Within PET-OMAD-S (machine-learned potential), the zirconium zinc gallium germanide Zr<sub>2</sub>Zn<sub>2</sub>GaGe (P-6m2) is found to have a conventional cell volume of 99.99 Å³ and a number of atoms in the cell of 6.